Calculated properties

We ran DFT (r2SCAN) on C8H4As2 (space group P21/c) (remark: doubtful: it includes the strain energy of another functional's geometry) and found that its formation energy from the elements is 0.34 eV per atom. We ran r2SCAN+rVV10 on Rb2TiI6 (space group Fm-3m) and found that its calculated minimum direct band gap is 0.98 eV and its calculated Eg^SOC is 0.81 eV. When TaMnCa2O6 (space group P21/m) is calculated with r2SCAN+U, the B/G ratio is 1.87, the longitudinal sound velocity is 6.86 km/s, the transverse sound velocity is 3.84 km/s, the Debye velocity is 4.27 km/s, the θD is 559 K and the κL,min is 1.6 W/m·K. We ran r2SCAN+rVV10 on PbAg2SrCl8 (space group P-1) and found that its hull distance is 42 meV atom⁻¹, its atomization energy per atom is 3.17 eV per atom, its crystallographic density Dx is 4.19 g cm⁻³ and its ΔEf with SOC is -1.317 eV per atom. When RuPtCoO6 (space group P-31c) is calculated with r2SCAN+U, the saturation magnetic polarisation Js is 0.051 T and the Fermi-level spin polarization is 4 %. We ran DFT (r2SCAN) on Au2Pd5Ni2 (space group P-1) and found that its density of electronic states at εF is 0.65 per eV per atom. We ran DFT (r2SCAN) on Al4Pd3Ru (space group P4/mmm) and found that its density of electronic states at εF is 0.29 per eV per atom. We ran DFT (PBEsol) on Rh10SnPb (space group C2/m) (+1% uniaxial strain along [100]) and found that its minimum optical phonon frequency ω_min at the Γ point (imaginary modes negative) is 77.67 cm⁻¹. We ran DFT (r2SCAN) on Np3CeO8 (space group Cmmm) and found that its saturation magnetic polarisation Js is 0.66 T. When Ca4N2S (space group Cmcm) is calculated with DFT (r2SCAN), the mass-specific isochoric heat capacity at 298 K is 0.695 kJ/(kg K). We ran DFT (r2SCAN) on Au2Mg3Ba (space group P6/mmm) (remark: metallic, and in good metals electrons carry most of the heat) and found that its B/G ratio is 2.26, its longitudinal sound velocity is 3.44 km/s, its transverse sound velocity is 1.81 km/s, its Debye velocity is 2.03 km/s, its θD is 208 K and its κL,min is 0.47 W/m·K. When Mo12PtGe3 (space group Pmmm) is calculated with DFT (r2SCAN), the CIE L* is 83, the CIELAB a* is 1, the CIELAB yellow-blue coordinate b* is 1 and the colour coordinate C* (CIELAB) is 1. We ran DFT (r2SCAN) on the (112) facet of BeMg4Li2Se6 (space group I-4) and found that its surface energy is 0.35 J m⁻². When positive charge carriers (holes) in SnPdS (space group Pca21) is calculated with r2SCAN + SOC (remark: The undoped crystal's own electrons and holes change the coefficient by 10 μV/K or more up to 10¹⁹ per cm³ at 300 K, up to 10²⁰ at 600 K and up to 10²⁰ at 900 K, and the second set's often at heavier doping and lower temperature too. Those values, of which some even have their sign reversed, hang on the gap, and on giving electrons and holes the same relaxation time. r2SCAN usually makes a gap too narrow. HSE06 gives these bands a gap of 0.33 eV), the Seebeck coefficient (1e+18 cm⁻³ doping, 300 K) is 122 uV/K, the Seebeck coefficient (1e+19 cm⁻³ doping, 300 K) is 352 uV/K, the Seebeck coefficient (1e+20 cm⁻³ doping, 300 K) is 191 uV/K and the Seebeck coefficient (1e+21 cm⁻³ doping, 300 K) is 61 uV/K. We ran r2SCAN+rVV10 on SbB4Br4 (space group P4/nnc) and found that its crystallographic density Dx is 3.85 g cm⁻³, its E_hull (compound itself excluded from the hull) is 192 meV atom⁻¹ and its atomization energy per atom is 3.93 eV per atom. We ran r2SCAN+rVV10 on F-43m ZnTe(110) on P4/nmm BaHI(001) and found that its ideal work of separation (W_sep) is 0.141 J m⁻², its shortest interfacial contact distance is 3.75 Å and its interface dipole barrier is -0.0415 eV.